With DFT-HSE06, we obtain for interstitial H in amorphous Al2SiO5 (mean over sites) (remark: this method missed its lab check; a learned potential made the glass; HSE06 spreads holes too much in silica) a vertical level above valence band (charge 0 to -1) of 5.64 eV and a vertical level below conduction band (charge 0 to -1) of 0.09 eV.
Calculations on Tl on Zr's site in amorphous ZrO2 (mean over sites) with DFT-HSE06 (remark: this method missed its lab check; a learned potential made the glass) yield a vertical level above valence band (charge 0 to -1) of 2.72 eV, a vertical level below conduction band (charge 0 to -1) of 2.49 eV, a vertical level above valence band (charge -1 to 0) of 0.16 eV, a vertical level below conduction band (charge -1 to 0) of 5.09 eV, a vertical level above valence band (charge -1 to -2) of 5.04 eV and a vertical level below conduction band (charge -1 to -2) of 0.17 eV.
Calculations on interstitial Cl in amorphous MgAl2O4 (mean over sites) with DFT-HSE06 (remark: this method missed its lab check; a learned potential made the glass) yield a vertical level above valence band (charge 0 to -1) of 3.59 eV and a vertical level below conduction band (charge 0 to -1) of 1.63 eV.
With DFT-HSE06, we obtain for a substitutional In impurity at the Ga site in a-Ga–O (40 at.% Ga and 60 at.% O) (⟨…⟩ over sites) (remark: this method missed its lab check; a learned potential made the glass; only 3 of 6 sites gave a value) a vertical level above valence band (charge +1 to 0) of 1.86 eV, a vertical level below conduction band (charge +1 to 0) of 1.93 eV, a vertical level above valence band (charge -1 to 0) of 2.15 eV and a vertical level below conduction band (charge -1 to 0) of 1.57 eV.